DFT results

The H interstitial (H_{i}) in TbSF in P4/nmm (Δμ at the growth limit of lowest defect ΔH_f) was studied in r2SCAN with HSE06 band edges, where its formation energy at the VBM for charge state +1 equals 0.25 eV, its formation energy at the VBM for charge state 0 equals 2.40 eV and its formation energy at the VBM for charge state -1 equals 4.95 eV.
N at the Ge position (N_{Ge}) in Ga4GeSb2Te in I-42m (Δμ at the growth limit of lowest defect ΔH_f) was studied in r2SCAN+rVV10 with HSE06 band edges, where its formation energy at the VBM for charge state +1 equals 2.14 eV, its formation energy at the VBM for charge state 0 equals 2.86 eV and its formation energy at the VBM for charge state -3 equals 6.17 eV.
Within r2SCAN+rVV10 with HSE06 band edges, a missing Te atom (v_{Te}) in ordered Mg0.5Cd0.5Te0.5Se0.5 in R3m (Δμ at the growth limit of lowest defect ΔH_f) is found to have a formation energy at the VBM for charge state +2 of 0.57 eV, a formation energy at the VBM for charge state +1 of 1.28 eV, a formation energy at the VBM for charge state 0 of 1.17 eV, a formation energy at the VBM for charge state -1 of 3.06 eV and a formation energy at the VBM for charge state -2 of 4.85 eV.
Within r2SCAN with HSE06 band edges, Ge vacancy in yavapaiite-type BaGe(PO4)2 in C2/m (in the growth that favours it most) is found to have a formation energy at the VBM for charge state +2 of 6.21 eV, a formation energy at the VBM for charge state 0 of 8.62 eV, a formation energy at the VBM for charge state -2 of 12.87 eV, a formation energy at the VBM for charge state -3 of 14.98 eV and a formation energy at the VBM for charge state -4 of 19.28 eV.
F at the S position (F_{S}) in wurtz-stannite MgCu2SiS4 (Wyckoff 2a (0, 0.36, 0.89), at the chemical potential limit that most favors the defect) was studied in r2SCAN with HSE06 band edges, where its formation energy at the VBM for charge state +1 equals 0.82 eV, its formation energy at the VBM for charge state 0 equals 3.00 eV and its formation energy at the VBM for charge state -1 equals 4.25 eV.
Within r2SCAN+rVV10 with HSE06 band edges, a missing Cl atom (v_{Cl}) in scandium oxychloride in Pmmn (Δμ at the growth limit of lowest defect ΔH_f) (remark: further charges may be stable) is found to have a formation energy at the VBM for charge state +1 of -3.29 eV and a formation energy at the VBM for charge state 0 of 1.19 eV.
Within r2SCAN with HSE06 band edges, Mg on Nd's site in NdEr3S6 in P21/m (in the growth that favours it most) is found to have a formation energy at the VBM for charge state +1 of 1.12 eV and a formation energy at the VBM for charge state -1 of 2.02 eV.
Within r2SCAN+rVV10 with HSE06 band edges, Se vacancy in Bi2O2Se in C2/c (in the growth that favours it most) (remark: further charges may be stable; From another starting structure this defect rearranged the whole cell, so a lower form exists, its energies are upper limits, and its levels may be wrong) is found to have a formation energy at the VBM for charge state +2 of -1.74 eV, a formation energy at the VBM for charge state +1 of -0.14 eV and a formation energy at the VBM for charge state 0 of 1.47 eV.
Within r2SCAN with HSE06 band edges, a missing Ca atom (v_{Ca}) in CaZrS3O12 in R3c (Δμ at the growth limit of lowest defect ΔH_f) is found to have a formation energy at the VBM for charge state +2 of 2.98 eV, a formation energy at the VBM for charge state 0 of 4.44 eV, a formation energy at the VBM for charge state -1 of 4.99 eV and a formation energy at the VBM for charge state -2 of 7.80 eV.
Within r2SCAN with HSE06 band edges, a Se interstitial (Se_{i}) in Cd2OSe in I-42d (Δμ at the growth limit of lowest defect ΔH_f) (remark: further charges may be stable) is found to have a formation energy at the VBM for charge state +1 of 1.30 eV and a formation energy at the VBM for charge state 0 of 1.95 eV.
Se on the Ge site (Se_{Ge}) in ordered GeSe0.25S0.75 in P-1 (Wyckoff 2i, x = 0.24, y = 0.86, z = 0.37, growth conditions giving the defect its lowest formation energy) was studied in r2SCAN+rVV10 with HSE06 band edges (remark: further charges may be stable), where its formation energy at the VBM for charge state +2 equals 2.08 eV, its formation energy at the VBM for charge state +1 equals 2.17 eV, its formation energy at the VBM for charge state 0 equals 2.05 eV and its formation energy at the VBM for charge state -2 equals 3.61 eV.
Within r2SCAN with HSE06 band edges, F at the O position (F_{O}) in ordered LiTa0.75Nb0.25O3 in R3 (9b position, fractional coordinates 0.05, 0.7, 0.36, optimal growth conditions for forming the defect) (remark: further charges may be stable) is found to have a formation energy at the VBM for charge state +1 of -3.41 eV.
Within r2SCAN with HSE06 band edges, Cl on O's site in BaHf2O5 in C2/m (site 4i at 0.3 0 0.62, in the growth that favours it most) (remark: further charges may be stable) is found to have a formation energy at the VBM for charge state +1 of -3.16 eV.
Within r2SCAN with HSE06 band edges, Mo on the Sr site (Mo_{Sr}) in tetragonal strontium molybdate (Δμ at the growth limit of lowest defect ΔH_f) is found to have a formation energy at the VBM for charge state +3 of -4.93 eV, a formation energy at the VBM for charge state +2 of -2.94 eV, a formation energy at the VBM for charge state +1 of -0.44 eV, a formation energy at the VBM for charge state -1 of 8.08 eV, a formation energy at the VBM for charge state -2 of 13.03 eV and a formation energy at the VBM for charge state -3 of 18.80 eV.
Pb on Si's site in beta-Si3N4 in P63/m (in the growth that favours it most) was studied in r2SCAN with HSE06 band edges, where its formation energy at the VBM for charge state 0 equals 5.60 eV, its formation energy at the VBM for charge state -1 equals 9.58 eV, its formation energy at the VBM for charge state -2 equals 11.91 eV, its formation energy at the VBM for charge state -3 equals 18.02 eV and its formation energy at the VBM for charge state -4 equals 23.72 eV.
Within r2SCAN with HSE06 band edges, interstitial H in Sn2O(SO4) in P-421c (in the growth that favours it most) is found to have a formation energy at the VBM for charge state +1 of -0.57 eV, a formation energy at the VBM for charge state 0 of 2.64 eV and a formation energy at the VBM for charge state -1 of 4.79 eV.
Within r2SCAN+rVV10 with HSE06 band edges, the H interstitial (H_{i}) in AgCaSbTe3 in P2_1/m (Δμ at the growth limit of lowest defect ΔH_f) is found to have a formation energy at the VBM for charge state +1 of 1.01 eV and a formation energy at the VBM for charge state -1 of 2.40 eV.
Within r2SCAN+rVV10 with HSE06 band edges, Cd on the Hg site (Cd_{Hg}) in ordered Hg0.75Cd0.25S in Pmn2_1 (Wyckoff 2a (0, 0.17, 0), at the chemical potential limit that most favors the defect) is found to have a formation energy at the VBM for charge state +2 of 0.65 eV and a formation energy at the VBM for charge state 0 of -0.09 eV.
Within r2SCAN with HSE06 band edges, Si on the Ge site (Si_{Ge}) in ordered BeGe0.5Si0.5As2 in I-4 (Δμ at the growth limit of lowest defect ΔH_f) is found to have a formation energy at the VBM for charge state 0 of 0.01 eV.
Within r2SCAN+rVV10 with HSE06 band edges, vanadium at the In position in strontium indium phosphide Sr3In2P4 in Pnnm (Δμ at the growth limit of lowest defect ΔH_f) is found to have a formation energy at the VBM for charge state +2 of 0.30 eV, a formation energy at the VBM for charge state +1 of 0.47 eV, a formation energy at the VBM for charge state 0 of 1.06 eV, a formation energy at the VBM for charge state -1 of 2.38 eV and a formation energy at the VBM for charge state -2 of 4.35 eV.
A missing O atom (v_{O}) in delafossite ScAgO2 in R-3m (Δμ from equilibrium with the host's decomposition products) was studied in r2SCAN with HSE06 band edges (remark: further charges may be stable), where its formation energy at the VBM for charge state +2 equals 1.37 eV, its formation energy at the VBM for charge state +1 equals 2.42 eV and its formation energy at the VBM for charge state 0 equals 4.10 eV.
Si at the Al position (Si_{Al}) in ordered CuGa0.5Al0.5O2 in P-3m1 (Δμ at the growth limit of lowest defect ΔH_f) was studied in r2SCAN with HSE06 band edges, where its formation energy at the VBM for charge state 0 equals 3.31 eV.
Within r2SCAN with HSE06 band edges, La on the Al site (La_{Al}) in lanthanum aluminum oxide La4Al2O9 in P2_1/c (4e position (0.15, 0.19, 0.62), grown under conditions most conducive to this defect) is found to have a formation energy at the VBM for charge state -4 of 23.76 eV.
Within r2SCAN with HSE06 band edges, P on In's site in CuAu-ordered InGaP2 in P-4m2 (in the growth that favours it most) is found to have a formation energy at the VBM for charge state +2 of -0.02 eV, a formation energy at the VBM for charge state +1 of 0.89 eV, a formation energy at the VBM for charge state 0 of 1.98 eV, a formation energy at the VBM for charge state -1 of 3.57 eV and a formation energy at the VBM for charge state -2 of 5.47 eV.
Zr at the La position (Zr_{La}) in WCoLa3O6S3 in P6_3/m (Δμ at the growth limit of lowest defect ΔH_f) was studied in r2SCAN with HSE06 band edges (remark: further charges may be stable), where its formation energy at the VBM for charge state +1 equals 0.85 eV.
Within r2SCAN with HSE06 band edges, a missing Si atom (v_{Si}) in ZrCaNa2Si2O7F2 in P2_1/c (4e position (0.35, 0.62, 0.83), grown under conditions most conducive to this defect) (remark: further charges may be stable) is found to have a formation energy at the VBM for charge state -2 of 11.82 eV, a formation energy at the VBM for charge state -3 of 15.53 eV and a formation energy at the VBM for charge state -4 of 18.83 eV.
Within r2SCAN+rVV10 with HSE06 band edges, an As interstitial (As_{i}) in barium silver arsenide BaAgAs in P6_3/mmc (Δμ at the growth limit of lowest defect ΔH_f) (remark: further charges may be stable) is found to have a formation energy at the VBM for charge state 0 of 1.63 eV, a formation energy at the VBM for charge state -1 of 1.63 eV, a formation energy at the VBM for charge state -2 of 2.61 eV and a formation energy at the VBM for charge state -3 of 3.68 eV.
A Sn interstitial (Sn_{i}) in calcium stannate in Pnma (Δμ at the growth limit of lowest defect ΔH_f) was studied in r2SCAN with HSE06 band edges (remark: further charges may be stable), where its formation energy at the VBM for charge state +4 equals -4.66 eV, its formation energy at the VBM for charge state +2 equals 0.01 eV, its formation energy at the VBM for charge state +1 equals 4.10 eV and its formation energy at the VBM for charge state 0 equals 8.27 eV.
Within r2SCAN+rVV10 with HSE06 band edges, a missing S atom (v_{S}) in 1T-hafnium disulfide in P-3m1 (Δμ at the growth limit of lowest defect ΔH_f) (remark: further charges may be stable) is found to have a formation energy at the VBM for charge state +2 of -0.50 eV and a formation energy at the VBM for charge state +1 of 0.98 eV.
Within r2SCAN+rVV10 with HSE06 band edges, Pr at the Cd position (Pr_{Cd}) in InCdSbTe in R3m (Δμ at the growth limit of lowest defect ΔH_f) is found to have a formation energy at the VBM for charge state +1 of 1.09 eV and a formation energy at the VBM for charge state 0 of 1.91 eV.
Within r2SCAN+rVV10 with HSE06 band edges, Cd on the Se site (Cd_{Se}) in cadmium selenide in P6_3mc (Wyckoff position 2b at (1/3, 2/3, 0.44), growth conditions that minimize the defect formation energy) (remark: further charges may be stable) is found to have a formation energy at the VBM for charge state +2 of -0.23 eV, a formation energy at the VBM for charge state 0 of 2.29 eV and a formation energy at the VBM for charge state -1 of 4.38 eV.
A missing O atom (v_{O}) in K3CO3F in R-3c (Δμ at the growth limit of lowest defect ΔH_f) was studied in r2SCAN with HSE06 band edges (remark: further charges may be stable), where its formation energy at the VBM for charge state +2 equals -2.12 eV, its formation energy at the VBM for charge state +1 equals -1.28 eV and its formation energy at the VBM for charge state 0 equals 1.09 eV.